First-principles data

Task: estimate the r2SCAN meta-GGA result for In1 La6 Os1 Pb1 in Immm.
Answer: volume of the unit cell (36 atoms) 1190 Å³

Task: estimate the HSE06 hybrid DFT result for B2 O5 Sn1 in P21/c.
Answer: unit-cell volume (32 atoms) 269.4 Å³

Task: estimate the SevenNet-0 (machine-learned potential) result for La1 O1 Sn1 in P4/nmm.
Answer: unit cell volume 141.0 Å³ and number of formula units Z 2

Task: estimate the r2SCAN meta-GGA result for Br2 Cs1 K1 in R-3m.
Answer: cell volume V (hexagonal axes) 505.2 Å³, number of formula units Z 3 and volume per atom 42.10 Å³

Task: estimate the DFT (PBEsol) result for Hf2 Nb1 O8 Zr1 in Pmm2.
Answer: unit cell volume 129.2 Å³, number of formula units Z 1 and volume per atom 10.77 Å³

Q: What does r²SCAN+rVV10 give for LaCuIn in P-62m?
A: The unit-cell volume (9 atoms) is 208.2 Å³.

Q: What does DFT (PBE) give for Au4 Mn1 Sc1 in C2/m?
A: The volume of the conventional unit cell is 213.9 Å³ and the number of formula units Z is 2.

Q: What does HSE06 hybrid DFT give for 3R-CuInO2?
A: The unit-cell volume (hexagonal axes, Z = 3) is 164.6 Å³ and the volume per atom is 13.71 Å³.

Task: estimate the RPBE result for rock-salt SiC in Fm-3m.
Answer: conventional cell volume (Z = 4) 68.19 Å³ and volume per atom 8.524 Å³

Task: estimate the HSE06 hybrid DFT result for C1 Cs1 N1 in Pmmn.
Answer: unit cell volume (Z = 2) 191.3 Å³

Q: What does rev-vdW-DF2 give for Ga1 In2 S3 Se1 in P3m1?
A: The cell volume is 176.2 Å³, the number of atoms in the cell is 7 and the volume per atom is 25.17 Å³.

Task: estimate the r2SCAN meta-GGA result for Al1 Fe1 Li1 Mo1 in F-43m.
Answer: cell volume 196.2 Å³ and number of formula units Z 4

Task: estimate the optB88-vdW result for Ta4CoP in P4/mcc.
Answer: conventional cell volume 188.4 Å³ and number of atoms in the cell 12

Q: What does DFT (PBE) give for zinc blende PbSe?
A: The volume of the conventional unit cell is 331.0 Å³, the number of formula units Z is 4 and the volume per atom is 41.37 Å³.

Q: What does r²SCAN+rVV10 give for Ba1 K1 Sb1 in F-43m?
A: The volume of the conventional unit cell is 550.4 Å³, the number of atoms in the cell is 12 and the volume per atom is 45.87 Å³.

Q: What does PET-OMAD-S (machine-learned potential) give for Ba4 Ca4 Cd3 Zn1 in Cm?
A: The cell volume V is 929.8 Å³, the number of formula units Z is 2 and the volume per atom is 38.74 Å³.

Q: What does MACE-MPA-0 (machine-learned potential) give for ordered Hg0.8Mg0.2S in R-3m?
A: The volume of the conventional unit cell (hexagonal axes) is 634.0 Å³ and the number of atoms in the cell is 30.

Q: What does DFT (PBEsol) give for VTaGe in I4/mmm?
A: The unit cell volume is 190.2 Å³ and the number of formula units Z is 4.

Q: What does r2SCAN meta-GGA give for SmAgS2 in P43212?
A: The cell volume is 769.0 Å³ and the number of formula units Z is 8.

Task: estimate the HISS+SOC result for NbRuCu2 in P4/mmm.
Answer: volume of the unit cell (Z = 1) 54.21 Å³ and volume per atom 13.55 Å³

Q: What does r²SCAN+U+rVV10 give for NiFe2Br8 in C2/m?
A: The unit cell volume is 641.7 Å³ and the number of atoms in the cell is 22.

Task: estimate the r2SCAN meta-GGA result for B2 Os1 Ta2 in P4/mnc.
Answer: unit cell volume 237.2 Å³, number of formula units Z 4 and volume per atom 11.86 Å³

Q: What does r²SCAN+rVV10 give for Br6 Li1 Tc1 in C2/m?
A: The conventional cell volume (Z = 2) is 426.7 Å³.

Q: What does DFT (PBE) give for SmMn4Ni6Ga2 in P4/nmm?
A: The cell volume V (Z = 2) is 357.5 Å³.